Si: silicon with 1 B and 2 O added, and 2 Si removed, in charge state −1, structure 2c0283
functional: PBEsol
relative energy (starting structure = 0): -0.76 eV